Calculated properties

KNa3Zr2Se6 (C2/m) | r2SCAN + spin-orbit coupling | depth of the split-off band below the valence-band maximum: 0.38 eV | SOC-induced valence-band spin splitting: 0.00 meV | coefficient α of the SOC-induced valence-band spin splitting: 0.00 eV Å | spin-orbit-induced spin splitting in the conduction band: 0.00 meV | conduction-band spin-splitting coefficient α: 0.00 eV Å
monoclinic Ba<sub>6</sub>SeS<sub>5</sub> (C2/m) | r2SCAN + spin-orbit coupling | depth of the split-off band below the valence-band maximum: 0.20 eV | SOC-induced valence-band spin splitting: 0.00 meV | coefficient α of the SOC-induced valence-band spin splitting: 0.00 eV Å | spin-orbit-induced spin splitting in the conduction band: 0.00 meV | conduction-band spin-splitting coefficient α: 0.00 eV Å